DFT results

orthorhombic Mg2 N3 Ta1 (space group Cmc21, no. 36) by r2SCAN => conventional cell volume (24 atoms) 316.0 Å³